First-principles data

formula, symmetry, method, result
ordered Sn0.5Si0.5O2, P-421m, DFT-LDA, volume of the unit cell (12 atoms) 115.7 Å³; volume per atom 9.641 Å³
Ni9Cu3O16, P-4m2, PBE+U, unit cell volume 283.4 Å³; number of formula units Z 1